Computed values

r2SCAN+U predicts that O7P2W in Pa-3 has an avg. Bader vol. (W) of 11.2 Å3, an avg. Bader vol. (P) of 2.7 Å3 and an avg. Bader vol. (O) of 17.0 Å3.
r2SCAN+rVV10 predicts that C22H20N6O10Zn in P-1 has an avg. Bader vol. (Zn) of 9.1 Å3, an avg. Bader vol. (C) of 8.9 Å3, an avg. Bader vol. (O) of 16.8 Å3, an avg. Bader vol. (N) of 13.7 Å3 and an avg. Bader vol. (H) of 4.4 Å3.
DFT (r2SCAN) gives GdMn12 in Imm2 an avg. Bader vol. (Gd) of 18.2 Å3 and an avg. Bader vol. (Mn) of 15.9 Å3.
r2SCAN+rVV10 predicts that lithium thorium tin selenide (Li2ThSnSe4) in P2/m has an avg. Bader vol. (Li) of 4.2 Å3, an avg. Bader vol. (Th) of 21.9 Å3, an avg. Bader vol. (Sn) of 22.8 Å3 and an avg. Bader vol. (Se) of 35.9 Å3.
r2SCAN+rVV10 gives Ag2Cs2SSe in P21/m an avg. Bader vol. (Cs) of 42.0 Å3, an avg. Bader vol. (Ag) of 32.3 Å3, an avg. Bader vol. (Se) of 40.6 Å3 and an avg. Bader vol. (S) of 34.3 Å3.
DFT (r2SCAN) gives sigma-phase AlTa2 an avg. Bader vol. (Ta) of 18.4 Å3 and an avg. Bader vol. (Al) of 14.1 Å3.
DFT (r2SCAN) gives Hf2NiRu intermetallic in P4/mmm an avg. Bader vol. (Hf) of 13.5 Å3, an avg. Bader vol. (Ni) of 17.4 Å3 and an avg. Bader vol. (Ru) of 21.1 Å3.
DFT (r2SCAN) gives V3Al intermetallic in P4/mmm an avg. Bader vol. (V) of 13.6 Å3 and an avg. Bader vol. (Al) of 16.0 Å3.
r2SCAN+rVV10 gives CsH2I3 in P-1 an avg. Bader vol. (Cs) of 41.2 Å3, an avg. Bader vol. (H) of 6.2 Å3 and an avg. Bader vol. (I) of 51.2 Å3.
DFT (r2SCAN) predicts that niobium nickel sulfide (Nb2NiS4) in Pnnm has an avg. Bader vol. (Ni) of 10.1 Å3, an avg. Bader vol. (Nb) of 13.2 Å3 and an avg. Bader vol. (S) of 20.0 Å3.
DFT (r2SCAN) predicts that ordered Mg7Ga0.5Al0.5 in P-6m2 has an avg. Bader vol. (Mg) of 12.2 Å3, an avg. Bader vol. (Ga) of 45.0 Å3 and an avg. Bader vol. (Al) of 55.4 Å3.
DFT (r2SCAN) predicts that BaIrAl3 intermetallic in Imma has an avg. Bader vol. (Ba) of 26.9 Å3, an avg. Bader vol. (Ir) of 46.6 Å3 and an avg. Bader vol. (Al) of 12.5 Å3.
DFT (r2SCAN) gives magnesium titanium molybdenum oxide (MgTiMoO6) in P42nm an avg. Bader vol. (Mg) of 4.6 Å3, an avg. Bader vol. (Ti) of 6.8 Å3, an avg. Bader vol. (Mo) of 8.4 Å3 and an avg. Bader vol. (O) of 12.8 Å3.
DFT (r2SCAN) gives neodymium manganese gallium sulfide (Nd3MnGaS7) in P63 an avg. Bader vol. (Nd) of 18.9 Å3, an avg. Bader vol. (Mn) of 10.9 Å3, an avg. Bader vol. (Ga) of 11.6 Å3 and an avg. Bader vol. (S) of 26.8 Å3.
r2SCAN+rVV10 gives Ca2YHfBi4 intermetallic in P2/m an avg. Bader vol. (Ca) of 15.3 Å3, an avg. Bader vol. (Y) of 17.2 Å3, an avg. Bader vol. (Hf) of 17.6 Å3 and an avg. Bader vol. (Bi) of 45.3 Å3.
DFT (r2SCAN) gives cesium potassium cadmium fluoride (Cs3KCd2F9) in P-3m1 an avg. Bader vol. (Cs) of 34.1 Å3, an avg. Bader vol. (K) of 17.2 Å3, an avg. Bader vol. (Cd) of 13.3 Å3 and an avg. Bader vol. (F) of 15.8 Å3.